With r2SCAN meta-GGA, we obtain for IrSrAs (P2₁3, no. 198) a unscreened plasma energy of free electrons of 2.56 eV, a lowest plasmon of 13.45 eV, a sunlight absorbed by an opaque piece of 51 %, a daylight through a 10 nm film of 24 % and a mean interband ε2 from 800 to 2500 nm of 22.
With r2SCAN meta-GGA, we obtain for Au₂HfMg (P4/mmm, no. 123) a unscreened plasma energy of free electrons of 6.52 eV, a least unscreened plasma energy over polarisations of 6.04 eV, a lowest plasmon of 11.96 eV, a plasmonic quality −ε1/ε2 at 633 nm of 0.68, a sunlight absorbed by an opaque piece of 33 % and a daylight through a 10 nm film of 37 %.
Calculations on SrNiIrAs2 (I-4m2) with r2SCAN meta-GGA yield a unscreened plasma energy of free electrons of 4.29 eV, a least unscreened plasma energy over polarisations of 4.23 eV, a lowest plasmon of 15.85 eV, a plasmonic quality −ε1/ε2 at 633 nm of 0.12, a sunlight absorbed by an opaque piece of 47 % and a daylight through a 10 nm film of 44 %.
Calculations on Sc4IrPt2 (R-3m) with r2SCAN meta-GGA yield a unscreened plasma energy of free electrons of 3.67 eV, a least unscreened plasma energy over polarisations of 3.50 eV, a lowest plasmon of 12.12 eV, a plasmonic quality −ε1/ε2 at 633 nm of 0.12, a sunlight absorbed by an opaque piece of 47 % and a daylight through a 10 nm film of 30 %.
With r2SCAN+rVV10, we obtain for Bi (bismuth) (Cmmm, no. 65) a unscreened plasma energy of free electrons of 9.69 eV, a least unscreened plasma energy over polarisations of 6.08 eV, a lowest plasmon of 5.25 eV, a plasmonic quality −ε1/ε2 at 633 nm of 7.2, a sunlight absorbed by an opaque piece of 4 % and a daylight through a 10 nm film of 25 %.
With r2SCAN meta-GGA, we obtain for MgAuZn2 (Pmmn) a unscreened plasma energy of free electrons of 6.78 eV, a least unscreened plasma energy over polarisations of 5.80 eV, a lowest plasmon of 12.14 eV, a plasmonic quality −ε1/ε2 at 633 nm of 0.25, a sunlight absorbed by an opaque piece of 27 % and a daylight through a 10 nm film of 14 %.
With r2SCAN meta-GGA, we obtain for Al₅Ga₃Ca₂ (P4̄m2, no. 115) a unscreened plasma energy of free electrons of 4.62 eV, a least unscreened plasma energy over polarisations of 2.61 eV, a lowest plasmon of 13.55 eV, a sunlight absorbed by an opaque piece of 39 %, a daylight through a 10 nm film of 13 % and a width of hyperbolic range of 0.24 eV.
Calculations on AuLa₄GeO (Cmcm, no. 63) with r2SCAN meta-GGA yield a unscreened plasma energy of free electrons of 1.86 eV, a least unscreened plasma energy over polarisations of 1.78 eV, a lowest plasmon of 12.02 eV, a plasmonic quality −ε1/ε2 at 633 nm of 0.16, a sunlight absorbed by an opaque piece of 48 % and a daylight through a 10 nm film of 36 %.
With r2SCAN meta-GGA, we obtain for Ag₅RuLa₆ (Cmmm, no. 65) a unscreened plasma energy of free electrons of 3.58 eV, a least unscreened plasma energy over polarisations of 3.33 eV, a lowest plasmon of 10.71 eV, a sunlight absorbed by an opaque piece of 42 %, a daylight through a 10 nm film of 26 % and a width of hyperbolic range of 0.00 eV.
With r2SCAN meta-GGA, we obtain for SnCuIrRh (F4̄3m, no. 216) a unscreened plasma energy of free electrons of 5.41 eV, a lowest plasmon of 19.01 eV, a plasmonic quality −ε1/ε2 at 633 nm of 0.10, a sunlight absorbed by an opaque piece of 43 %, a daylight through a 10 nm film of 27 % and a mean interband ε2 from 800 to 2500 nm of 22.
Calculations on InAgBaGe₂ (I4̄m2, no. 119) with r2SCAN meta-GGA yield a unscreened plasma energy of free electrons of 2.95 eV, a least unscreened plasma energy over polarisations of 2.89 eV, a lowest plasmon of 11.75 eV, a sunlight absorbed by an opaque piece of 47 %, a daylight through a 10 nm film of 24 % and a width of hyperbolic range of 0.00 eV.
With r2SCAN meta-GGA, we obtain for MgTaPd2 (P4/mmm) a unscreened plasma energy of free electrons of 5.82 eV, a least unscreened plasma energy over polarisations of 5.52 eV, a lowest plasmon of 11.40 eV, a plasmonic quality −ε1/ε2 at 633 nm of 0.47, a sunlight absorbed by an opaque piece of 35 % and a daylight through a 10 nm film of 29 %.
Calculations on AuCuMgY (F4̄3m, no. 216) with r2SCAN meta-GGA yield a unscreened plasma energy of free electrons of 5.85 eV, a lowest plasmon of 12.01 eV, a plasmonic quality −ε1/ε2 at 633 nm of 1.5, a sunlight absorbed by an opaque piece of 30 %, a daylight through a 10 nm film of 59 % and a mean interband ε2 from 800 to 2500 nm of 28.
With r2SCAN meta-GGA, we obtain for ZnIrZrSc (F4̄3m, no. 216) a unscreened plasma energy of free electrons of 2.81 eV, a lowest plasmon of 14.41 eV, a plasmonic quality −ε1/ε2 at 633 nm of 0.11, a sunlight absorbed by an opaque piece of 48 %, a daylight through a 10 nm film of 40 % and a mean interband ε2 from 800 to 2500 nm of 37.
With r2SCAN meta-GGA, we obtain for ZnZr₅As₃ (P6₃/mcm, no. 193) a unscreened plasma energy of free electrons of 2.82 eV, a least unscreened plasma energy over polarisations of 2.61 eV, a lowest plasmon of 18.18 eV, a plasmonic quality −ε1/ε2 at 633 nm of 0.06, a sunlight absorbed by an opaque piece of 43 % and a daylight through a 10 nm film of 24 %.
Calculations on V5CrAl2 (I4/mmm) with r2SCAN meta-GGA yield a unscreened plasma energy of free electrons of 2.65 eV, a least unscreened plasma energy over polarisations of 1.56 eV, a lowest plasmon of 18.24 eV, a sunlight absorbed by an opaque piece of 39 %, a daylight through a 10 nm film of 14 % and a width of hyperbolic range of 0.00 eV.